Simulation summary

We ran r2SCAN+SOC on tetragonal WNbC (No. 129) and found that its mean density of states in a window of roughly ±0.2 eV centred on E_F is 0.483 states/eV per atom. We ran PBEsol+DMFT at 600 K, paramagnetic on orthorhombic FeNa₂N₂ (No. 72) (double counting: following, kelvin: 600) and found that its gap in the paramagnetic DMFT spectral function is 0.0 eV, its effective mass enhancement from dynamical mean-field theory is 2.4, its Sommerfeld coefficient γ per formula unit from DMFT is 19.6 mJ/(mol K²), its largest long-lived local moment of the paramagnet along a single axis from dynamical mean-field theory is 1.2 μ_B and its largest DMFT instantaneous on-site magnetic moment (z component) is 2.15 μ_B. We ran PBE on tetragonal FeNb₂B₂ (No. 127) and found that its highest magnetic moment on any atom is 1.85 μ_B, its net magnetization is 0.00 T, its absolute spin polarisation at the Fermi level is 0.0 % and its energy advantage of parallel spin alignment over the best alternative arrangement is -32 meV per magnetic atom. We ran PET-OMAD-S (machine-learned potential) on KLiSe (P4/nmm) (remark: without LO-TO splitting) and found that its highest optical phonon frequency at Γ is 362 cm^-1. We ran r2SCAN+U on orthorhombic FeNiRbF₆ (No. 74) and found that its highest magnetic moment on any atom is 4.07 μ_B, its net magnetization is 0.26 T and its energy advantage of parallel spin alignment over the best alternative arrangement is -41 meV per magnetic atom. We ran r2SCAN on rhombohedral Al₆Ru (No. 148) and found that its volume is 14.8 Å³/atom. We ran PBE+D3(BJ) on cubic Zn₃NSb (No. 221) and found that its volume is 15.5 Å³/atom. When tetragonal AlHf₂ (No. 140) is calculated with PBE, the mean density of states in a window of roughly ±0.2 eV centred on E_F is 1.028 states/eV per atom. When trigonal Nb₂AgS₄ (No. 156) is calculated with rev-vdW-DF2, the theoretical density is 5.35 g/cc, the energy relative to competing phases is 11 meV per atom and the Fermi-level density of states is 0.45 per eV per atom. When the (100) face of tetragonal NiCoHfSi₂ (No. 119) (5.5 Å film) is calculated with RPBE, the work function Φ is 4.24 eV. When trigonal Ti₃Zr₂Sb₄Te (No. 164) is calculated with r2SCAN, the theoretical density is 6.72 g/cc, the E_coh is 4.46 eV per atom and the Fermi-level density of states is 0.75 per eV per atom. When α-tin is calculated with PBE, the E_form is 0.00 eV per atom. When it is measured, the formation enthalpy is -2.1 kJ/mol (grey, 298 K). When tetragonal ZnCaSbH (No. 129) is calculated with r2SCAN, the theoretical band gap is 0.32 eV. When CuAu-ordered InGaSb2 (P-4m2) is calculated with PBEsol, the transverse sound velocity v_t of the polycrystalline aggregate is 2.074 km s⁻¹ and the Debye temperature Θ_D from the average sound velocity is 217.7 K. When cubic IrBaSi (No. 198) is calculated with linear response in PBEsol, the electron-phonon coupling parameter λ_el-ph is 0.98. We ran r2SCAN+rVV10 on tetragonal MnUAsN (No. 129) (remark: the magnetic order is undecided) and found that its total magnetic moment per atom is 0.00 Bohr magnetons per atom.